MACE-MPA-0 (machine-learned potential) gives Pt (space group Fm-3m) a unit-cell volume of 62.88 Å³ and a number of atoms in the cell of 4.
r2SCAN+rVV10 predicts that Tl<sub>2</sub>MgF<sub>4</sub> (space group I4/mmm) has a unit-cell volume (14 atoms) of 222.6 Å³.
PBE predicts that Na<sub>2</sub>CoPb<sub>2</sub> (space group I4<sub>1</sub>/amd) has a unit-cell volume (20 atoms) of 506.4 Å³ and a volume per atom of 25.32 Å³.
r²SCAN predicts that MgYNO (space group Pca21) has a unit-cell volume of 206.9 Å³, a number of atoms in the cell of 16 and a volume per atom of 12.93 Å³.
rVV10 gives C<sub>2</sub>N<sub>2</sub>Se (space group Cmce) a unit-cell volume (Z = 8) of 812.3 Å³.
SevenNet-l3i5 (machine-learned potential) gives GdGa<sub>2</sub>AlO<sub>6</sub> (space group Cm) a unit-cell volume (20 atoms) of 246.3 Å³.
r2SCAN+rVV10 predicts that Na<sub>3</sub>La<sub>3</sub>SnS<sub>8</sub> (space group R-3m) has a unit-cell volume (hexagonal axes) of 1160 Å³ and a number of atoms in the cell of 45.
PBEsol predicts that SnMn<sub>2</sub>F<sub>6</sub> (space group P-31m) has a unit-cell volume (9 atoms) of 133.6 Å³.
r²SCAN gives ScAuZn<sub>4</sub> (space group I-4m2) a unit-cell volume of 189.0 Å³, a number of formula units Z of 2 and a volume per atom of 15.75 Å³.
LDA gives Al<sub>6</sub>N<sub>2</sub>As<sub>3</sub>Sb (space group P3m1) a unit-cell volume (Z = 1) of 224.0 Å³ and a volume per atom of 18.67 Å³.
PBEsol predicts that SrAl2 (space group P6/mmm) has a unit-cell volume of 76.93 Å³ and a number of formula units Z of 1.
r²SCAN gives BaMo4O8 (space group P-1) a unit-cell volume (Z = 1) of 186.8 Å³ and a volume per atom of 14.37 Å³.